Simulation summary

Ge3Si5C4 (No. 6) / r²SCAN / unit cell volume 163.3 Å³ / number of formula units Z 1
MoSSe (No. 156) / PBE+D3(BJ) / unit cell volume (12 atoms) 221.4 Å³ / volume per atom 18.45 Å³
La8In2Ga (No. 71) / r²SCAN / unit cell volume (22 atoms) 719.4 Å³ / volume per atom 32.70 Å³
FeCuO3 (No. 148) / PET-OMat-S+D3(BJ) (machine-learned potential) (remark: not the ground state) / unit cell volume (hexagonal axes) 300.0 Å³ / number of formula units Z 6 / volume per atom 10.00 Å³
FeNiPt2 (No. 2) / GGA-PBEsol / unit cell volume (8 atoms) 105.5 Å³
In3AlF6 (No. 71) / r²SCAN / unit cell volume 356.0 Å³ / number of formula units Z 2 / volume per atom 17.80 Å³
Zr2SiGe (No. 11) / PET-OMAD-S (machine-learned potential) / unit cell volume 142.4 Å³ / number of atoms in the cell 8
Rb4MgCo3F12 (No. 229) / PBE+U / unit cell volume 576.0 Å³ / number of formula units Z 2
lead metatantalate (No. 162) / HSE / unit cell volume 131.8 Å³ / number of formula units Z 1 / volume per atom 14.64 Å³
Ge3Pb3C4 (No. 160) / r²SCAN / unit cell volume (hexagonal axes) 541.0 Å³ / number of formula units Z 3 / volume per atom 18.03 Å³
Sr2CuNiCoFeN4 (No. 99) / r²SCAN / unit cell volume (Z = 8) 1108 Å³ / volume per atom 13.85 Å³
KLaFeTaO6 (F-43m) / GGA-PBEsol (remark: doubtful: the cells may be in different spin or electronic states, so their differences needn't come from the stated change) / unit cell volume (40 atoms) 495.4 Å³
hcp lutecium / HSE / unit cell volume 61.10 Å³ / number of atoms in the cell 2 / volume per atom 30.55 Å³
hafnium titanate (No. 123) / CHGNet 0.3.0 (machine-learned potential) / unit cell volume (6 atoms) 61.09 Å³
SrZnVN3 (No. 9) / BEEF-vdW / unit cell volume 345.6 Å³ / number of atoms in the cell 24 / volume per atom 14.40 Å³
YSc(BO3)2 (No. 148) / r²SCAN / unit cell volume (hexagonal axes, Z = 3) 327.3 Å³ / volume per atom 10.91 Å³